Calculated properties

dolomite-type MgSn(BO3)2, Sn-on-Mg antisite defect (Sn_Mg), at the chemical potential limit most favorable to the defect by r2SCAN with HSE06 band edges (remark: further charges may be stable) → formation energy in the +2 charge state with the Fermi level at the valence band maximum -5.74 eV, formation energy in the +1 charge state with the Fermi level at the valence band maximum -1.67 eV, formation energy in the 0 charge state with the Fermi level at the valence band maximum 2.29 eV
CoSc7Cl12(10-10) surface (No. 148), top layer Cl, then Cl, a half-occupied layer of Sc2Cl2, ScCl, Cl, ScCl and CoSc by r²SCAN → γ_surf 0.2 J/m²
ZrNi2Pt (No. 123) by r²SCAN → minimum nickel–platinum bond distance d_min 2.70 Å, minimum zirconium–nickel bond distance d_min 2.70 Å
Nb3In(211) surface (No. 223), top layer Nb, then NbIn by r²SCAN → γ_surf 1.9 J/m²